Calculated properties

| crystal | space group | method | remark | result |
|---|---|---|---|---|
| NiAgSn8 | C222 | MACE-MPA-0 (machine-learned potential) | - | unit cell volume (Z = 2) 496.4 Å³ |
| hexagonal MnIn | P6/mmm | HSE06 hybrid DFT | - | volume of the conventional unit cell 136.4 Å³; number of atoms in the cell 6 |
| tetragonal TeI4 | I4_1/amd | RPBE | it relaxed far from the starting structure | unit cell volume (Z = 16) 5618 Å³ |
| rhombohedral CaMgSn2S4 | R3m | r2SCAN+rVV10 | - | cell volume V (hexagonal axes) 536.2 Å³; number of atoms in the cell 24 |
| triclinic CrNb(P2O7)2 | P1 | r2SCAN+U | - | unit cell volume (20 atoms) 266.6 Å³; volume per atom 13.33 Å³ |
| Sc4S5 | I4/m | r2SCAN meta-GGA | - | conventional cell volume 348.1 Å³; number of atoms in the cell 18 |
| orthorhombic CdHg2S2Se | Cmc2_1 | r2SCAN meta-GGA | - | cell volume 649.3 Å³; number of atoms in the cell 24; volume per atom 27.05 Å³ |
| Fe3Rh2Ga | P-3m1 | r2SCAN meta-GGA | - | volume of the conventional unit cell (6 atoms) 77.58 Å³; volume per atom 12.93 Å³ |
| orthorhombic La2MnFe3Si4 | C222 | r2SCAN meta-GGA | - | unit cell volume 349.2 Å³; number of atoms in the cell 20 |
| hexagonal HfSi | P6_3/mmc | r2SCAN meta-GGA | - | volume of the unit cell 94.77 Å³; number of atoms in the cell 4 |
| cubic Ta2MoIr | Fm-3m | HSE06 hybrid DFT | - | conventional cell volume 258.2 Å³; number of atoms in the cell 16; volume per atom 16.13 Å³ |
| cubic Cr4AgCdSe8 | F-43m | HSE06 hybrid DFT | - | cell volume V (56 atoms) 1246 Å³ |